{"formula": "Pb4SnSi3", "sg": "Amm2", "xc": "r2SCAN meta-GGA", "remark": "doubtful: the cell and its end members may not have kept one structure", "ΔH_mix relative to Sn5Si3 (Amm2) and Pb5Si3 (Amm2) [meV atom⁻¹]": 36.58}